[r²SCAN] ScSrO (#13): net magnetic moment per f.u. = 0.00 μB
[LAK] VMgO3 (#63) (remark: other calculations of this phase find no net moment): net magnetic moment per f.u. = 1.0 μB
[GGA-PBE] spinel cadmium chromium sulfide: net magnetic moment per f.u. = 6.00 μB
[B3LYP] ThZn8Cu16Ge7S32 (#111): net magnetic moment per f.u. = 0.00 μB
[r2SCAN+rVV10] PbGeTe3 (P21/c): net magnetic moment per f.u. = 0.00 μB
[r²SCAN] CdMgTe2 (#10): net magnetic moment per f.u. = 0.00 μB
[r²SCAN] MnRbSe2 (#119): net magnetic moment per f.u. = 4.0 μB
[r²SCAN] Hf3Ni2IrH3 (C2/c): net magnetic moment per f.u. = 0.00 μB
[r²SCAN] Mn2CrK3P3 (#59): net magnetic moment per f.u. = 0.00 μB
[r²SCAN] CdCuRbS2 (#119): net magnetic moment per f.u. = 0.00 μB
[r²SCAN] SnYP2 (#123): net magnetic moment per f.u. = 0.00 μB
[r²SCAN] Ga6Os6Mn (#71) (remark: another spin order may be lower): net magnetic moment per f.u. = 8.99 μB
[r²SCAN] delta-molybdenum mononitride (#186): net magnetic moment per f.u. = 0.00 μB
[r²SCAN] SrLi2C3 (#139): net magnetic moment per f.u. = 0.00 μB
[r²SCAN] copper(I) chloride (CuCl) (#164): net magnetic moment per f.u. = 0.00 μB
[HSEsol] ZnCu2SiPo4 (#82): net magnetic moment per f.u. = 0.00 μB
[r2SCAN+rVV10] MnC6O2N6H8 (#12): net magnetic moment per f.u. = 0.00 μB
[r²SCAN] Fe2Y2Si2B (#12): net magnetic moment per f.u. = 0.00 μB
[r²SCAN] InWBa3P4 (#19): net magnetic moment per f.u. = 0.00 μB
[GGA-PBEsol] SnMn3 (#194) (remark: other calculations of this phase find no net moment): net magnetic moment per f.u. = 4.97 μB
[r²SCAN] LiClF4 (#82): net magnetic moment per f.u. = 0.00 μB
[r²SCAN] Bi2LaK3 (#72): net magnetic moment per f.u. = 0.00 μB
[GGA-PBEsol] Ir2Fe (#164) (remark: other calculations of this phase find no net moment): net magnetic moment per f.u. = 2.33 μB
[r²SCAN] NaY2CuS4 (C2/m): net magnetic moment per f.u. = 0.00 μB
[r²SCAN] Sc2Pt2Pb (P4/mbm): net magnetic moment per f.u. = 0.00 μB
[r²SCAN] AgMoO6P (#5): net magnetic moment per f.u. = 0.00 μB
[r2SCAN+rVV10] NbBrCl3 (C2/m): net magnetic moment per f.u. = 0.00 μB
[r²SCAN] RbSrGa(PO4)2 (C222): net magnetic moment per f.u. = 0.00 μB
[r2SCAN+rVV10] K2Sb (#166): net magnetic moment per f.u. = 0.00 μB
[r2SCAN+rVV10] Ni2Se3 (#163): net magnetic moment per f.u. = 0.31 μB
[r2SCAN+rVV10] Ta4AlKTe4 (#83): net magnetic moment per f.u. = 0.00 μB
[mBEEF] Zn4FeZr5 (#123): net magnetic moment per f.u. = 0.36 μB